First-principles data

Within r2SCAN, Mn2O3H3I (P2_1/m) is found to have a unit-cell volume of 260.8 Å³, a number of atoms in the cell of 18 and a volume per atom of 14.49 Å³.
TiHf2O6 (P-3m1) was studied in PBEsol, where its unit cell volume (Z = 1) equals 90.75 Å³.
Within PBEsol, Ga2MgTe4 (I-4) is found to have a unit-cell volume (14 atoms) of 440.0 Å³ and a volume per atom of 31.43 Å³.
KLa4In2N3 (R-3m) was studied in PBEsol, where its unit cell volume (hexagonal axes) equals 723.6 Å³ and its number of atoms in the cell equals 30.
La3SiBr2 (I4/mmm) was studied in r2SCAN+rVV10, where its unit cell volume equals 347.9 Å³ and its number of formula units Z equals 2.
Within HSE06, H8N2ClF (F-43m) is found to have a cell volume V (48 atoms) of 383.8 Å³.
GaCu2Pt2Ni (P2/m) was studied in BEEF-vdW, where its conventional cell volume equals 81.82 Å³, its number of atoms in the cell equals 6 and its volume per atom equals 13.64 Å³.
K2BrI (P4/mmm) was studied in PBEsol, where its volume of the unit cell equals 156.5 Å³, its number of atoms in the cell equals 4 and its volume per atom equals 39.12 Å³.
Hf2SiGeO8 (Cmmm) was studied in r2SCAN, where its volume of the conventional unit cell (24 atoms) equals 252.8 Å³.
Within r2SCAN, In3AuTi4 (P4/mmm) is found to have a unit cell volume of 148.2 Å³, a number of formula units Z of 1 and a volume per atom of 18.53 Å³.
AlAgSi2O6 (C2/c) was studied in PBE, where its volume of the unit cell equals 433.2 Å³, its number of atoms in the cell equals 40 and its volume per atom equals 10.83 Å³.
Within PET-OMat-S (machine-learned potential), V6GeSn (Pm-3) is found to have a unit-cell volume of 115.4 Å³, a number of formula units Z of 1 and a volume per atom of 14.43 Å³.
AuMgAs (Pnma) was studied in r2SCAN, where its volume of the unit cell equals 230.8 Å³, its number of formula units Z equals 4 and its volume per atom equals 19.23 Å³.
pyrochlore gadolinium hafnate was studied in r2SCAN, where its conventional cell volume equals 1170 Å³ and its number of formula units Z equals 8.
Within r2SCAN+rVV10, ScRbSiSe4 (P2_1/m) is found to have a unit cell volume (Z = 2) of 380.1 Å³ and a volume per atom of 27.15 Å³.
Within LDA, PtSi2 (Pnnm) is found to have a volume of the unit cell (6 atoms) of 93.75 Å³.
Within r2SCAN+rVV10, KGe2Cl6 (C2/m) is found to have a unit-cell volume of 511.4 Å³ and a number of atoms in the cell of 18.
Within PBE, body-centered cubic columbium is found to have a volume of the unit cell (2 atoms) of 36.14 Å³ and a volume per atom of 18.07 Å³.
Within HSE06, Pb6S2Te3Se (Cm) is found to have a unit cell volume (24 atoms) of 744.9 Å³.
Within HSEsol, half-Heusler MnPtSn (F-43m) is found to have a cell volume of 238.0 Å³ and a number of atoms in the cell of 12.
Ti4NaS8 (F-43m) was studied in r2SCAN, where its conventional cell volume (52 atoms) equals 1070 Å³.
orthorhombic nickel monogermanide was studied in r2SCAN+rVV10, where its volume of the unit cell equals 105.2 Å³ and its number of atoms in the cell equals 8.
Within r2SCAN, Al6FeCrZrHf3 (Pm) is found to have a unit cell volume (Z = 1) of 203.5 Å³.
Within r2SCAN, ZrHfSc6Mg4 (I4/mmm) is found to have a conventional cell volume (24 atoms) of 565.1 Å³ and a volume per atom of 23.55 Å³.
Within r2SCAN, AlTaO4 (aluminum orthotantalate) (I4_1/a) is found to have a cell volume of 229.8 Å³ and a number of atoms in the cell of 24.
Within PBEsol, AlGa2N3 (P3m1) is found to have a cell volume (6 atoms) of 66.42 Å³.
Within r2SCAN, CsO3Cl (R3m) is found to have a unit-cell volume (hexagonal axes, 15 atoms) of 294.4 Å³.
Within PBEsol, BiIn2LiSeS (Imm2) is found to have a volume of the unit cell (Z = 2) of 336.4 Å³.
Within LDA, PdLaAs (P-6m2) is found to have a unit cell volume (3 atoms) of 63.94 Å³.
BaLuMn2O5 (P4/nmm) was studied in PBE+U, where its unit-cell volume (Z = 2) equals 238.7 Å³.
Within r2SCAN, CdZn4S4Se (Cm) is found to have a unit cell volume (20 atoms) of 424.8 Å³.
Within PBEsol, Sc3Al2N5 (Immm) is found to have a unit cell volume of 201.9 Å³, a number of formula units Z of 2 and a volume per atom of 10.09 Å³.